1. MgFeRhO4 in P4_122: r2SCAN+U (remark: without LO-TO splitting) highest zone-center phonon frequency 641 cm⁻¹
2. CoCO3 in R-3c, Va_{Co}^{×} defect, Co-rich: r2SCAN+U formation energy 5.15 eV
3. Sb4S3SeTe2 in R3m: PET-MAD-S 1.6+D3(BJ) (machine-learned potential) shear modulus (Hill average) 21.10 GPa, Young's modulus (Hill average) 53.37 GPa, elastic constant C11 77.83 GPa, elastic constant C12 25.04 GPa, elastic constant C13 24.12 GPa, elastic constant C33 47.48 GPa
4. Rb2CmF6 in P-62m: r2SCAN meta-GGA net moment 6 μB per formula unit, magnetisation 0.47 T